Formula  Space group  Method  Result
CFe$_{2}$SiTh  Cmcm  r²SCAN  elastic constant (C44) 72.7 GPa; elastic constant (C55) 120 GPa; elastic constant (C66) 90.4 GPa
As$_{2}$BaLaSe$_{6}$  P2$_{1}$/c  r²SCAN+rVV10 shifted to the HSE06 gap  refractive index at 589 nm (along b) 3.27; refractive index at 589 nm (at 42° from a) 3.41; refractive index at 589 nm (at 46° from c) 3.94